Computed values

At the DFT (r2SCAN) level, F6In2Sc (space group P-1) shows an elastic constant (C11) of 66.2 GPa, an elastic constant (C12) of 37.8 GPa, an elastic constant (C13) of 21.3 GPa, an elastic constant (C22) of 68.5 GPa, an elastic constant (C23) of 33.5 GPa and an elastic constant (C33) of 47.5 GPa. At the GAM level, BiKSeTe (11-20) (space group R3m) (6.6 Å thick) shows a surface electron affinity of 3.40 eV. According to DFT (PBEsol), a neutral N_i center in AsMgRu (space group Pnma) (24-atom supercell) has a density of states within about 0.4 eV of the Fermi level of 0.423 states/eV per atom. At the DFT (r2SCAN) level, GaN3Ti4 (space group P63/mmc) shows a shear modulus of 158 GPa, a Young's modulus of 382 GPa, a Poisson ratio of 0.21, a density of 5.64 g/cm³, a hydrostatic bulk modulus of 217 GPa and a universal anisotropy index of 0.02. At the DFT (r2SCAN) level, AgBaLiSe4V (space group I-4) shows a density of 4.901 g/cm³, a mean distance to the nearest neighbour of 2.555 Å, a lattice constant a of 7.056 Å, a lattice constant c of 8.424 Å and a mean distance from the Li site to its 4 nearest neighbours of 2.634 Å. At the DFT (r2SCAN) level, B4Ti3Zn (space group Pmmm) shows a shear modulus of 184 GPa, a Young's modulus of 423 GPa, a Poisson ratio of 0.15, a density of 5.17 g/cm³, a hydrostatic bulk modulus of 199 GPa and a universal anisotropy index of 0.42. At the r2SCAN+rVV10 shifted to the HSE06 gap level, C9H11N3S2 (space group P-1) shows an onset of direct absorption at 10 per μm of 3.36 eV, a direct absorption at 589 nm of 0.00 per μm and an efficiency of an ideal solar cell 0.5 μm thick by direct absorption of 2.5 %. At the DFT (r2SCAN) level, Ba7O24Tc8 (space group Pm-3m) shows a density of 6.90 g/cm³, an energy above competing phases of 32 meV/atom, a cohesive energy of 5.70 eV/atom and a states at Fermi level of 0.47 per eV per atom. At the RPA@r2SCAN level, N3Sb2Ta (space group P4/mmm) (remark: doubtful: it includes the strain energy of another functional's geometry) shows a formation energy of 0.74 eV per atom. At the DFT (r2SCAN) level, Y2RuAu (space group P4/mmm) shows an interband ε2 (0.5 eV) of 41, an interband ε2 (0.75 eV) of 30, an interband ε2 (1 eV) of 22, an interband ε2 (1.25 eV) of 20, an interband ε2 (1.5 eV) of 16 and an interband ε2 (2 eV) of 12. Experimentally, BiCrO3 (C2/c) has a saturation moment per atom of 0.01 μB (in a saturating field, approximate weak net moment of antiferromagnet, below 120 K). At the r2SCAN+U level, bismuth chromite (BiCrO3) (space group C2/c) shows a magnetic moment of 0.00 μB per atom. According to optPBE-vdW, C4Hf3Ti3 (space group P3m1) has a volume of 14.1 Å³ per atom. According to r2SCAN+rVV10, a film of tetragonal WSi2(001) on tetragonal BaS3(001) (remark: this method failed a lab check: work of separation) has a work of separation of 1.50 J/m². According to DFT (PBEsol), Cd2Hg2SSe2Te (space group P1) has a lowest optical phonon at the zone centre (negative if imaginary) of 24.57 cm⁻¹. According to DFT (r2SCAN), GeSb7Zr4 (space group Pm) has a field gradient Vzz (Ge) of -17.3 ×10²¹ V/m², a field gradient's asymmetry (Ge) of 0.05, a quadrupole coupling size (Ge) of 82.0 MHz and a highest NQR line (Ge) of 13.7 MHz. According to DFT (r2SCAN), B4Cr3Ta2 (space group P21/c) (remark: metallic, and in good metals electrons carry most of the heat) has a bulk over shear modulus of 1.37, a longitudinal sound speed of 7.62 km/s, a transverse sound speed of 4.64 km/s, a mean sound speed of 5.12 km/s, a Debye temperature of 711 K and a minimum lattice thermal conductivity of 2.0 W/(m K).